Calculated properties

Calculations on BaMgSiO4 (barium magnesium orthosilicate) in P6_3, #173 with DFT-r2SCAN yield a V/N of 15.0 Å^3/atom.
Calculations on C2GaTi3 MAX phase (calculated at 600 K) with DFT-r2SCAN (remark: metallic, and in good metals electrons carry most of the heat; by r2SCAN, their part is 38 W/(m K) at 300 K; the lattice part leaves out scattering by electrons, so may be too high) yield a lattice thermal conductivity (κl) along [100] of 9.5 W/(m K), a κL along b of 9.5 W/(m K) and a κ_lat (c axis) of 5.0 W/(m K).
With r2SCAN+rVV10, we obtain for Al2CuSc3 in P4/mmm, #123 a formation energy from the elements of -0.43 eV per atom.
With DFT-r2SCAN, we obtain for the 189Os Mössbauer resonance in Li2O6OsTi in R3, #146 a δ(Os) relative to the ¹⁸⁹Ir source of -0.97 mm/s.
With r2SCAN+rVV10, we obtain for Cs2La2PaSe6 in C2/m, #12 a frequency of the highest phonon mode of 199 cm-1, a maximum ωLO(Γ) of 199 cm-1, a DOS-weighted average phonon frequency ωav of 106 cm-1, a Debye temperature from the mean lattice vibrational frequency of 204 K, a width of the largest phonon bandgap of 7 cm-1 and an energy of zero-point lattice vibrations of 19.8 meV atom⁻¹.
With DFT-r2SCAN, we obtain for ZrFeCoGa in F-43m a ΔE_hull of 220 meV atom⁻¹, an atomisation energy per atom of 4.73 eV per atom and a density ρ of 8.08 g cm⁻³.
With r2SCAN+rVV10, we obtain for CdIn30S8Se40Tc in P1, #1 a V/N of 25.0 Å^3/atom.
With DFT-r2SCAN, we obtain for AgNiY2 in P2_1/m, #11 a formation energy from the elements of -0.30 eV per atom.
With r2SCAN+DMFT at 600 K with a fixed double counting, we obtain for FeIr5 in Cmmm, #65 a magnetic-ion character at the poorer band edge in DMFT, set to 0 if gapless or if a wide band determines the gap of 0.00 %.
Calculations on YScS2 in P4/mmm with DFT-r2SCAN yield a density of states N(E) averaged over approximately EF ± 0.4 eV of 0.510 states/eV per atom, a shear modulus (VRH average) of 51.72 GPa, an isotropic Young's modulus in the Voigt–Reuss–Hill (VRH) scheme of 132.6 GPa, a maximum phonon frequency at Γ (simulation cell) of 335.6 cm-1, a formation energy referenced to the Fm-3m phases of ScS and YS of 37.05 meV atom⁻¹ and a polycrystalline Poisson's ratio ν (Hill average) of 0.281.
With r2SCAN + SOC, we obtain for electron carriers in HgMgTe2 in Pmn2_1, #31 a Seebeck coefficient at 600 K and a carrier concentration of 1e+18 cm⁻³ of -310 μV/K, a Seebeck coefficient at 600 K and a carrier concentration of 1e+19 cm⁻³ of -138 μV/K and a Seebeck coefficient at 600 K and a carrier concentration of 1e+20 cm⁻³ of -51 μV/K.
Calculations on the (1 0 0) face of orthorhombic dibarium silicate in Pnma, #62 with DFT-r2SCAN yield a molecular H2 adsorption energy (DFT, r2SCAN) of -0.11 eV.